Simulation summary

Within RPBE, the (010) surface of La2RhCu2 (Cmcm) (remark: on (010), next to La and Rh, at a higher saddle than the lowest, with the bond at 1.33 Å) is found to have a N₂ dissociation TS energy (RPBE) of 0.94 eV.